{"compound": "tetragonal MoReAl2Ge2", "space_group": "#99", "method": "DFT-r2SCAN", "magnetic moment [Bohr magnetons per atom]": 0.0}
{"compound": "cubic Ru2HfIn", "space_group": "#225", "method": "DFT-r2SCAN", "magnetic moment [Bohr magnetons per atom]": 0.0}
{"compound": "hexagonal AcCl3", "space_group": "#176", "method": "r2SCAN+rVV10", "magnetic moment [Bohr magnetons per atom]": 0.0}
{"compound": "rhombohedral Fe4GeTe2", "space_group": "#166", "method": "r2SCAN+rVV10", "remark": "the magnetic order is undecided", "magnetic moment [Bohr magnetons per atom]": 0.0}